Calculated properties

r2SCAN meta-GGA gives Fe$_{0.51}$Co$_{0.34}$Zr$_{0.15}$ metallic glass (remark: a learned potential made the glass) a vibrational entropy at 300 K of 3.72 k_B per atom and a zero-point energy of 34.5 meV/atom.

PBEsol+DMFT gives PdCo$_{2}$Ge$_{2}$ [P4/mbm] an electronic heat capacity coefficient γ of 10.170 mJ/(mol K²).